HSE06+D3(BJ) predicts that SnPtS2Se2 [C2/m] has a mean atomic volume of 22 Å3/atom. r²SCAN gives KMg3AlGe3O10(OH)F [P1] a mean atomic volume of 13 Å3/atom. r²SCAN+rVV10 gives YPuNBr3 [C2/m] a mean atomic volume of 26 Å3/atom. r²SCAN+U gives Bi3FeO7 (bismuth iron oxide) [P21] a mean atomic volume of 14 Å3/atom. r²SCAN predicts that intermetallic TiIrRhIn [I-4m2] has a mean atomic volume of 16 Å3/atom. r²SCAN gives NbMo3Co3 [P-6m2] a mean atomic volume of 13 Å3/atom. r²SCAN gives intermetallic LaY2Co9 [R-3m] a mean atomic volume of 15 Å3/atom. LDA gives BSi2As [I-42d] a mean atomic volume of 16 Å3/atom.